Computed values

[r²SCAN+U] CoF4Fe2O2 (P42/mnm): total magnetic moment = 0.00 μB/formula unit
[DFT-r2SCAN] AgCaLaSSe2 (Pnma): total magnetic moment = 0.00 μB/formula unit
[DFT-r2SCAN] GdSbTe3 (R3m): total magnetic moment = 0.00 μB/formula unit
[MS-B86bl] CoLu2MgO6 (R-3) (remark: another spin order may be lower): total magnetic moment = 1.0 μB/formula unit
[DFT-r2SCAN] C3Re2Sc2 (C2/m): total magnetic moment = 0.00 μB/formula unit
[DFT-HSE06] LiSmS2 (Fd-3m) (remark: another spin order may be lower): total magnetic moment = 5.0 μB/formula unit
[r²SCAN+U] Cu15Fe3Sc16Ti2O37N2 (P-62m) (remark: the magnetic order is undecided): total magnetic moment = 5.00 μB/formula unit
[DFT-PBEsol] KMoRb2Se4 (I-42m) (remark: another spin order may be lower): total magnetic moment = 0.87 μB/formula unit
[DFT-r2SCAN] Ag2BaSe4Sn (I-42m): total magnetic moment = 0.00 μB/formula unit
[r²SCAN+rVV10] Eu3Se6Si2 (C2/m): total magnetic moment = 21.00 μB/formula unit
[r²SCAN+U] CaHoO6V2 (Pc) (remark: 4f moments left out): total magnetic moment = 3.0 μB/formula unit
[DFT-r2SCAN] CoCu2F6Ni (R-3) (remark: another spin order may be lower): total magnetic moment = 1.0 μB/formula unit
[DFT-r2SCAN] PdRu6Sn4 (P3m1) (remark: another spin order may be lower): total magnetic moment = 4.1 μB/formula unit
[BEEF-vdW] Ag8Mn (I4/mmm) (remark: another spin order may be lower): total magnetic moment = 4.20 μB/formula unit
[DFT-PBEsol] Rb2RuF6 (P-3m1) (remark: other calculations of this phase find no net moment): total magnetic moment = 2.00 μB/formula unit
[revPBE] BaFe2Se3 (Pnma) (remark: in its own antiferromagnetic order): total magnetic moment = 0.00 μB/formula unit
[DFT-PBEsol] FeLiNO4 (Pnma) (remark: not the ground state): total magnetic moment = 4.00 μB/formula unit
[DFT-r2SCAN] Co3InLa3 (Cmcm): total magnetic moment = 0.00 μB/formula unit
[r²SCAN+rVV10] BO4V (I-4): total magnetic moment = 0.00 μB/formula unit
[DFT-r2SCAN] Mg31O64Pb2Zr15 (Pm): total magnetic moment = 0.00 μB/formula unit
[DFT-r2SCAN] Ag4HfSc (P4/mmm): total magnetic moment = 0.00 μB/formula unit
[DFT-r2SCAN] LiAg3O2 (Ibam): total magnetic moment = 0.00 μB/formula unit
[r²SCAN+rVV10] BInTi3 (Pm-3m): total magnetic moment = 0.00 μB/formula unit
[r²SCAN+rVV10] Co2Sb4Zn3 (P63/mmc): total magnetic moment = 0.00 μB/formula unit